Calculated properties

At the DFT (r2SCAN) level, orthorhombic Ti6RhPd5 [#71] shows a log moment slope with log volume of 0.99 and a hydrostatic bulk modulus of 170 GPa. At the DFT (r2SCAN) level, La4NiPt [P21/m] shows a log moment slope with log volume of 5.76 and a hydrostatic bulk modulus of 36.4 GPa. According to DFT (r2SCAN), tetragonal CoNi2ZnN [#123] has a log moment slope with log volume of 1.25 and a hydrostatic bulk modulus of 209 GPa. At the r²SCAN+rVV10 level, CaMnSb2 [P4/nmm] shows a log moment slope with log volume of 0.22 and a hydrostatic bulk modulus of 43.0 GPa. At the r²SCAN+U level, Mg2Ti7O15 [P21/m] shows a log moment slope with log volume of 0.34 and a hydrostatic bulk modulus of 180 GPa. At the DFT (r2SCAN) level, tetragonal ZrTiSi [#139] shows a log moment slope with log volume of 1.29 and a hydrostatic bulk modulus of 133 GPa. At the DFT (r2SCAN) level, orthorhombic Y4Co3Ga [#25] shows a log moment slope with log volume of 1.48 and a hydrostatic bulk modulus of 61.6 GPa. At the r²SCAN+rVV10 level, monoclinic NbV3Te8 [#8] shows a log moment slope with log volume of 0.47 and a hydrostatic bulk modulus of 27.7 GPa. According to DFT (r2SCAN), orthorhombic LuMn2 [#63] has a log moment slope with log volume of 0.87 and a hydrostatic bulk modulus of 58.5 GPa. According to DFT (r2SCAN), tetragonal Hf2TiZn [#123] has a log moment slope with log volume of 1.65 and a hydrostatic bulk modulus of 112 GPa. At the DFT (r2SCAN) level, V5Pd4Pt [P4/mmm] shows a log moment slope with log volume of 4.02 and a hydrostatic bulk modulus of 168 GPa. At the DFT (r2SCAN) level, monoclinic FeNb4C2S4 [#10] shows a log moment slope with log volume of 0.15 and a hydrostatic bulk modulus of 124 GPa. According to r²SCAN+U, monoclinic Ag3MnF6 [#14] has a log moment slope with log volume of 0.02 and a hydrostatic bulk modulus of 53.8 GPa. According to r²SCAN+rVV10, rhombohedral BiMnSe2 [#166] has a log moment slope with log volume of 0.52 and a hydrostatic bulk modulus of 57.6 GPa. According to DFT (r2SCAN), tetragonal Fe3Al4 [#139] has a log moment slope with log volume of 0.74 and a hydrostatic bulk modulus of 141 GPa. According to r²SCAN+rVV10, Ni2MnS6 [C2/m] has a log moment slope with log volume of 0.21 and a hydrostatic bulk modulus of 29.3 GPa. According to DFT (r2SCAN), Ag6TeF12 [R-3] has a log moment slope with log volume of 0.05 and a hydrostatic bulk modulus of 58.2 GPa. At the DFT (r2SCAN) level, GdIr4B4 [P42/n] shows a log moment slope with log volume of 0.01 and a hydrostatic bulk modulus of 247 GPa. According to r²SCAN+U, MnSO4 [F-43m] has a log moment slope with log volume of 0.04 and a hydrostatic bulk modulus of 63.9 GPa. According to DFT (r2SCAN), tetragonal MnNi12Si3 [#123] has a log moment slope with log volume of 0.90 and a hydrostatic bulk modulus of 223 GPa. At the DFT (r2SCAN) level, CaLaGe [P-62m] shows a log moment slope with log volume of 0.27 and a hydrostatic bulk modulus of 48.2 GPa. At the DFT (r2SCAN) level, hexagonal Y3Sc [#194] shows a log moment slope with log volume of 0.36 and a hydrostatic bulk modulus of 43.6 GPa. At the DFT (r2SCAN) level, tetragonal V5Zn2 [#139] shows a log moment slope with log volume of 2.01 and a hydrostatic bulk modulus of 131 GPa. At the DFT (r2SCAN) level, tetragonal Mg3Ni2Ag [#123] shows a log moment slope with log volume of 3.10 and a hydrostatic bulk modulus of 83.8 GPa. At the DFT (r2SCAN) level, tetragonal Nb5VRh2 [#115] shows a log moment slope with log volume of 7.88 and a hydrostatic bulk modulus of 209 GPa. According to DFT (r2SCAN), tetragonal V5Cr4Co [#123] has a log moment slope with log volume of 4.67 and a hydrostatic bulk modulus of 153 GPa. At the DFT (r2SCAN) level, HfFeSb [P-62m] shows a log moment slope with log volume of 1.30 and a hydrostatic bulk modulus of 127 GPa. At the DFT (r2SCAN) level, orthorhombic Mn2CoRu [#44] shows a log moment slope with log volume of 0.70 and a hydrostatic bulk modulus of 155 GPa. According to DFT (r2SCAN), hexagonal Y7Rh3 [#186] has a log moment slope with log volume of 2.41 and a hydrostatic bulk modulus of 60.9 GPa. According to DFT (r2SCAN), Ru2FeSi [P4/mmm] has a log moment slope with log volume of 0.59 and a hydrostatic bulk modulus of 265 GPa. At the DFT (r2SCAN) level, Rh4Pt5 [I4/mmm] shows a log moment slope with log volume of 9.58 and a hydrostatic bulk modulus of 236 GPa. At the DFT (r2SCAN) level, tetragonal MnGaGe [#129] shows a log moment slope with log volume of 0.84 and a hydrostatic bulk modulus of 74.5 GPa.